{"formula": "CuNaO2", "sg": "#12", "xc": "r2SCAN meta-GGA", "Cu–O nearest-neighbor distance [Å]": 1.83, "Na–O nearest-neighbor distance [Å]": 2.35}
{"formula": "Ca2Cu4InSn3", "sg": "#115", "xc": "r2SCAN meta-GGA", "free-carrier plasma frequency [eV]": 5.64, "RMS Fermi velocity [×10⁵ m/s]": 8.27, "resistivity–mean free path product (ρλ) [×10⁻¹⁶ Ω m²]": 13.1, "min. plasma freq. [eV]": 5.33, "maximum plasma frequency [eV]": 5.79, "resistivity–mean free path product along the best axis [×10⁻¹⁶ Ω m²]": 12.0}
{"formula": "CeHf3O8", "sg": "#1", "case": "at 300 K", "xc": "r2SCAN meta-GGA", "size of cubic forces relative to harmonic forces in per cent for classical thermal motion": 12, "Γ_4ph as a percentage of Γ_total for heat-carrying phonons": 5, "coherence contribution to lattice thermal conductivity in percent": 9}
{"formula": "O6Sr2TaZr", "sg": "#14", "xc": "r2SCAN meta-GGA", "volume per atom [Å^3/atom]": 13}
{"formula": "AlO3Pb", "sg": "#162", "case": "-0.5% uniaxial strain along [11-20]", "xc": "HSE06 hybrid DFT", "mean strain normal to the load axis [%]": 0.116}
{"formula": "MnPt4Cu3", "sg": "I4/mmm", "xc": "r2SCAN meta-GGA", "11 component of the elastic stiffness tensor in Voigt notation [GPa]": 284, "12 component of the elastic stiffness tensor in Voigt notation [GPa]": 172, "13 component of the elastic stiffness tensor in Voigt notation [GPa]": 174, "33 component of the elastic stiffness tensor in Voigt notation [GPa]": 237, "44 component of the elastic stiffness tensor in Voigt notation [GPa]": 98.2, "66 component of the elastic stiffness tensor in Voigt notation [GPa]": 107}
{"formula": "MgO4ZnZr", "sg": "#74", "xc": "r2SCAN meta-GGA", "max. phonon frequency [cm-1]": 708, "maximum ωLO(Γ) [cm-1]": 708, "⟨ωph⟩ [cm-1]": 353, "equivalent Debye temperature for the first phonon frequency moment [K]": 678, "widest gap in the phonon density of states [cm-1]": 22, "phonon zero-point energy EZP [meV per atom]": 65.7}
{"formula": "Ba2AlRuO6", "sg": "R-3m", "xc": "r2SCAN meta-GGA", "root-mean-square displacement of barium along the c axis at 298 K [Å]": 0.085, "298 K rms displacement ⟨u_⊥c²⟩^(1/2) of barium atoms [Å]": 0.073, "root-mean-square displacement of aluminum along the c axis at 298 K [Å]": 0.062, "298 K rms displacement ⟨u_⊥c²⟩^(1/2) of aluminum atoms [Å]": 0.067, "root-mean-square displacement of ruthenium along the c axis at 298 K [Å]": 0.053, "298 K rms displacement ⟨u_⊥c²⟩^(1/2) of ruthenium atoms [Å]": 0.055}